First-principles data

Ca3Ce2ThN6 (C2/m) was studied in r²SCAN, where its heat of formation equals -1.55 eV/atom.
Within r²SCAN, BaTiAs<sub>2</sub>O<sub>8</sub> (C2/m) is found to have a heat of formation of -2.32 eV/atom.
Within PBEsol, Ba<sub>3</sub>Ca<sub>3</sub>SeS<sub>5</sub> (Cm) is found to have a heat of formation of -2.12 eV/atom.
Within r2SCAN+U, LaMoO4 (I41/a) is found to have a heat of formation of -2.85 eV/atom.
ordered Si<sub>0.75</sub>Ge<sub>0.25</sub>SSe (P1) was studied in r2SCAN+D3(BJ), where its heat of formation equals -0.59 eV/atom.
Na2HgSiS3Te (Cm) was studied in MACE-MPA-0 (machine-learned potential), where its heat of formation equals -0.66 eV/atom.
Within r²SCAN, InGa<sub>5</sub>N<sub>6</sub> (P3m1) (remark: doubtful: two programs disagree under PBEsol) is found to have a heat of formation of -0.51 eV/atom.
double perovskite Ba<sub>2</sub>InTaO<sub>6</sub> was studied in r2SCAN+D3(BJ)-ATM, where its heat of formation equals -3.03 eV/atom.
Within r²SCAN, Ce<sub>2</sub>TaWN<sub>6</sub> (P2<sub>1</sub>/c) is found to have a heat of formation of -1.37 eV/atom.
Within PET-OMat-S (machine-learned potential), Au<sub>2</sub>Zn<sub>3</sub>Cu<sub>3</sub> (Pmmn) (periodic 2/2 multilayer) is found to have a heat of formation of -0.13 eV/atom.
Within r²SCAN, Zr<sub>3</sub>WN<sub>6</sub> (Cmc2<sub>1</sub>) is found to have a heat of formation of -1.42 eV/atom.
Within r²SCAN, ordoñezite (ZnSb<sub>2</sub>O<sub>6</sub>) is found to have a heat of formation of -1.60 eV/atom.